First-principles data

r2SCAN gives chalcopyrite AgAlS2 in I-42d (remark: without LO-TO splitting) a highest Γ-point phonon frequency of 441 1/cm.

r²SCAN+U gives barium cobalt orthosilicate in P6_3 a ⟨q_Bader⟩(Ba) of 1.65 e, a ⟨q_Bader⟩(Co) of 1.35 e, a ⟨q_Bader⟩(Si) of 3.30 e and a ⟨q_Bader⟩(O) of -1.58 e.

r²SCAN+rVV10 gives HgS4Tl8 in R-3m a thallium 6s density of states at the Fermi energy per eV per thallium atom of 0.001, a thallium 6p density of states at the Fermi energy per eV per thallium atom of 0.005, a mercury 5d density of states at the Fermi energy per eV per mercury atom of 0.00 and a sulfur 3p density of states at the Fermi energy per eV per sulfur atom of 0.002.

r2SCAN gives Bi4Pd15Zr in P4/mmm a reflectance at 450 nm of 60 %, a reflectance at 550 nm of 63 %, a reflectance at 633 nm of 64 % and a reflectance at 650 nm of 64 %.

r²SCAN+rVV10 with HSE06 band edges predicts that As_Te in Cs2Te2 in Pbam (in the growth that favours it most) has a formation energy with the Fermi level at midgap of 0.84 eV.

MACE-MPA-0 (machine-learned potential) gives BiO6SbSr2 in R-3 a lowest zone-centre optic mode frequency (negative when imaginary) of 63.19 1/cm.

r2SCAN predicts that Ba4MgRe2O12 in R3m has a conduction-band effective mass parallel to the ab plane of 1.8 mₑ and an electron mass parallel to the c-axis of 4.8 mₑ.

r2SCAN predicts that MgTi3 in P-6m2 has a plasma energy of 2.73 eV, an rms Fermi velocity ⟨v_F²⟩^(1/2) of 2.45 ×10⁵ m/s, an electrical resistivity times electron MFP of 17.4 ×10⁻¹⁶ Ω m², a lowest plasma frequency ωp of 1.87 eV, an ωp,max of 3.07 eV and a ρλ along the most favorable axis of 14.0 ×10⁻¹⁶ Ω m².

r2SCAN gives AuNi3Sn4Y2 in P-4m2 an average imaginary part of the interband relative permittivity (800–2500 nm) of 26.

r2SCAN predicts that MgMnSe2 in Cm (remark: not the ground state) has a directionally averaged hole effective mass (harmonic mean) of 0.466 mₑ and a maximum atom-resolved spin moment of 4.503 Bohr magnetons.

r2SCAN predicts that half-Heusler NiSbSc(331) surface (no spin) (remark: may be polar) has a specific surface energy of 1.69 J/m2.

r2SCAN gives Al3AuTi2 in R-3m a titanium 3d density of states at the Fermi energy per eV per titanium atom of 1.45, a gold 5d density of states at the Fermi energy per eV per gold atom of 0.10 and an aluminum 3p density of states at the Fermi energy per eV per aluminum atom of 0.19.

r²SCAN+rVV10 predicts that P-6m2 WC(10-10) deposited on P2_1/c TaON(11-1) has a shortest distance across the interface of 1.45 Å and an interface dipole Δ of 0.643 eV.

r²SCAN+U predicts that CaCr2Cu3O12Sb2 in Pn-3 has an E_hull of 0.0 meV per atom, a density ρ of 6.16 g/cc and a ΔEf with SOC of -1.810 eV per atom.

r²SCAN+U+rVV10 gives C6H24Ba2N2NiO24 in P-1 a net magnetization of 0.042 T.

r²SCAN+SOC gives the (001) surface of Y2Al3Si2 in C2/m (19.3 Å film) a specific surface energy of 1.25 J/m2.